Computed values

We ran r2SCAN on Fe2LaSiP (I4mm, No. 107) (remark: With all its spins parallel, the crystal lies 71 meV per spin above this order in r2SCAN, which is far less than in the model. So its spins don't follow the model, and none of these values can be relied on) and found that its mean field temperature is 462 K, its Curie Weiss temperature is -673 K, its magnon bandwidth is 434 meV, its fastest magnon speed is 100 km/s and its slowest magnon speed is 45 km/s.

We ran r2SCAN+U on the (201) surface plane of Fe2GdBaO5 (Pmma, No. 51) (top layer half a layer of Ba, then 2 O, from the bulk band edges) and found that its surface electron affinity is 1.65 eV.

We ran r2SCAN+rVV10 on Pb3BaTe4 (Cmmm, No. 65) and found that its distance to the next valence band is 0.04 eV.

We ran r2SCAN with HSE06 band edges on the Dy(Ba) defect in cubic ZrBaO3 (at the chemical potential limit most favorable to the defect) (remark: further charges may be stable) and found that its formation energy with Fermi level at valence band top (charge +1) is -2.65 eV and its formation energy with Fermi level at valence band top (charge 0) is 2.04 eV.

When Ti2W3Ta3 (Immm, No. 71) is calculated with PBEsol, the volume is 16.5 Å³ per atom.

We ran HSE06 + SOC on VN (I41md, No. 109) and found that its undoped conductivity over relaxation time (a, 300 K) is 0.0050 ×10¹⁸ per Ω m s, its undoped conductivity over relaxation time (a, 600 K) is 0.41 ×10¹⁸ per Ω m s, its undoped conductivity over relaxation time (a, 900 K) is 2.4 ×10¹⁸ per Ω m s, its undoped conductivity over relaxation time (c, 300 K) is 0.0033 ×10¹⁸ per Ω m s, its undoped conductivity over relaxation time (c, 600 K) is 0.27 ×10¹⁸ per Ω m s and its undoped conductivity over relaxation time (c, 900 K) is 1.6 ×10¹⁸ per Ω m s.

When the 121Sb Mössbauer spectrum of Ti5Sb3P (P63/mcm) is calculated with r2SCAN, the isomer shift against InSb (Sb) is 1.76 mm/s, the quadrupole coupling (Sb) is -5.91 mm/s, the field gradient Vzz (Sb) is 13.5 ×10²¹ V/m² and the field gradient's asymmetry (Sb) is 0.75.

When NbLi2S3 (P-1, No. 2) is calculated with HSE06, the calculated band gap is 1.07 eV.